At the PBE level, C16 Zr2Ni shows a unit-cell volume of 221.5 Å³ and a number of formula units Z of 4.
At the PET-MAD-S 1.6 (machine-learned potential) level, InVO4 in Cmcm shows a unit cell volume (24 atoms) of 326.3 Å³ and a volume per atom of 13.60 Å³.